According to DFT (r2SCAN), PdGaO2 (R-3m) has a smallest principal plasma frequency ħω_p of 1.06 eV, an intermediate principal plasma energy normalized to the largest of 1, a flat-surface solar absorptance of 59 %, a light transmittance τv of a layer of thickness 200 nm under daylight illumination of 1 %, a −Re(ε)/Im(ε) at a wavelength of 555 nm of 0.00 and a reflectivity at 555 nm of 30 %.